Crystal	Space group	System	expt.	Functional	Remark	Result
triclinic Ta2CuF12	P-1	-	-	r2SCAN+rVV10	-	energy separation to the next valence band of the same spin 0.93 eV; energy separation between the spin-up and spin-down valence-band maxima 0.85 eV
Nb7O13	P-1	-	-	HSE06	-	largest unsigned sphere-projected magnetic moment among niobium sites 0.49 Bohr magnetons
tetragonal Cu2ScGeP	I4mm	-	-	PBEsol	-	volume 15 Å3/atom
monoclinic ZnNaKS2	C2/c	-	-	HSE06	-	lowest ω_opt(Γ) (< 0 if imaginary) 49.35 cm^-1
DyS	Fm-3m	-	-	r²SCAN	-	density ρ 7.75 g/cc; total DOS at the Fermi energy 0.42 per eV per atom
Cd0.875Mg0.125S0.125Te0.875/CdTe on CdTe(001)	-	-	-	HSE06+SOC	-	CBM of CdTe relative to Cd0.875Mg0.125S0.125Te0.875 0.076 eV; VBM of Cd0.875Mg0.125S0.125Te0.875 relative to CdTe -0.075 eV; theoretical bandgap of Cd0.875Mg0.125S0.125Te0.875 1.266 eV; theoretical bandgap of CdTe 1.266 eV
hexagonal SnGa3Ag3	P63/mmc	-	-	r²SCAN	-	theoretical band gap including spin-orbit coupling 0.00 eV
rhombohedral ordered CdS0.2Se0.2Te0.6	R3m	uniaxially strained by +0.8% along [0001]	-	HSE06	-	average Poisson strain -0.234 %
monoclinic BeGeAsP	Cc	hole carriers	-	r2SCAN+SOC	The undoped crystal's own electrons and holes change the coefficient by 10 μV/K or more up to 10¹⁸ per cm³ at 900 K, and the second set's often at heavier doping and lower temperature too. Those values hang on the gap, and on giving electrons and holes the same relaxation time. r2SCAN usually makes a gap too narrow. HSE06 gives these bands a gap of 1.33 eV	S at carrier concentration 1e+18 cm⁻³ and T = 300 K 402 μV K⁻¹; S at carrier concentration 1e+19 cm⁻³ and T = 300 K 225 μV K⁻¹; S at carrier concentration 1e+20 cm⁻³ and T = 300 K 106 μV K⁻¹; S at carrier concentration 1e+21 cm⁻³ and T = 300 K 38 μV K⁻¹
Lu/GaAs(110)	-	-	-	r2SCAN with HSE06 band edges	this method failed a lab check: a barrier's change between two contacts on one III–V crystal; this method failed a lab check: a barrier's change between two nitrides or other such compounds on Si or Ge	Schottky barrier height for electrons 0.514 eV; Schottky barrier height for holes 0.712 eV
tetragonal PbClF(001) on a cubic GaAs(100) substrate	-	-	-	r2SCAN+rVV10 with HSE06 band edges	-	VBM of PbClF relative to GaAs -3.52 eV; CBM of PbClF relative to GaAs -0.539 eV
orthorhombic GeSe2	Ibam	electron carriers	-	r2SCAN+SOC	-	S at carrier concentration 1e+18 cm⁻³ and T = 600 K -492 μV K⁻¹; S at carrier concentration 1e+19 cm⁻³ and T = 600 K -296 μV K⁻¹; S at carrier concentration 1e+20 cm⁻³ and T = 600 K -124 μV K⁻¹
Ag6ZnIn2	Cmcm	-	-	r²SCAN	-	volume 18 Å3/atom
tetragonal Sn4Cu3IrSr2	P-4m2	-	-	r²SCAN	-	width of the photon-energy range with hyperbolic dispersion 0.00 eV; average interband ε₂ between 800 and 2500 nm 37
monoclinic InRuLa3	P21/m	-	-	r²SCAN	-	⟨q_Bader⟩(La) 0.99 e; ⟨q_Bader⟩(Ru) -1.51 e; ⟨q_Bader⟩(In) -1.47 e
KIrTe2	R-3m	-	-	r²SCAN	-	bulk modulus B0 49 GPa
tetragonal AgIrBaGe	P4/nmm	193Ir Mössbauer parameters	-	r²SCAN	-	Ir Mössbauer isomer shift with respect to iridium metal -0.45 mm/s
Sr2MgGa4Ge3	P-4m2	-	-	r²SCAN	-	L* 82; CIE a* -2; b* 2; C*ab 3
cubic SnTiCa2O6	Fm-3m	-	-	r²SCAN	-	volume 12 Å3/atom
Ti2MoNi9	P4/mmm	-	-	r²SCAN	-	shortest Ti–Ni bond length 2.52 angstrom; shortest Mo–Ni bond length 2.53 angstrom; closest Ni–Ni contact distance 2.53 angstrom
Ba3Sr2Ca4Mg3Si6O24	P3	-	-	r2SCAN shifted to the HSE06 gap	-	real part of the refractive index at 589 nm with the electric field perpendicular to c 1.75; refractive index at 589 nm for light polarized along c 1.78
cubic Rh6Y2Si	Fm-3m	-	-	r²SCAN	-	density of electronic states at εF 0.80 per eV per atom
tetragonal Al4Ni3Fe	P4/mmm	-	-	HSE06	without LO-TO splitting	ω_max(Γ) 438 cm^-1
orthorhombic SnCd2STeSe	Cmcm	-	-	mTASK	-	theoretical band-gap energy 0.0 eV
Ni3Cu4	C2/m	-	-	PBEsol	-	DOS within ~0.2 eV of EF 0.935 states/eV per atom; spin polarization ratio near the Fermi energy -18.10 %; maximum site-projected spin moment 0.148 Bohr magnetons
B3 ZnO	-	uniaxial ε_[001] = +2.4%, ε⊥ = 0	unstrained ZnO (zinc blende, F-43m): band gap = 3.27 eV	mBEEF	-	theoretical band-gap energy 1.3 eV
SrGe(PO4)2	C2/c	electrons	-	HSE06+SOC	-	(PF/τ)_max (300 K, abs(S) ≥ 100 μV/K) 3.3 ×10¹⁰ W/(m K² s); (PF/τ)_max (600 K, abs(S) ≥ 100 μV/K) 11 ×10¹⁰ W/(m K² s)
tetragonal Fe8Sr8O23	-	-	-	r²SCAN	-	formation energy -2.3 eV per atom
triclinic ordered LiSrGa0.5Al0.5N2	P-1	-	-	r2SCAN+U, at the ground state's structure	-	estimated depth of the Ce³⁺ 5d level below the conduction band edge 0.69 eV
hexagonal ordered W0.5Mo0.5S2	P-6m2	T = 600 K	-	r2SCAN+rVV10	-	lattice heat conductivity 46 W/m-K; monoisotopic lattice thermal conductivity 51 W/m-K; κL at 100 nm grain size 21 W/m-K; lattice thermal diffusivity αL 21 mm²/s; heat capacity at constant volume (Cv) 2.19 MJ/(m³ K); mode-heat-capacity-weighted average anharmonic linewidth as a percentage of frequency 0.39
monoclinic Al8Mo3	C2/m	-	density = 5.049 g/cm³ (monoclinic, phase stable above 1403 K, X-ray)	r²SCAN	-	modulus of rigidity 116 GPa; E-modulus 278 GPa; Poisson ratio (ν) 0.20; density ρ 5.10 g/cc; B 153 GPa; AU 0.28
NaN3	R-3m	(01-12) surface, ending in N over NaN	-	r²SCAN	-	surface energy γ 0.2 J/m2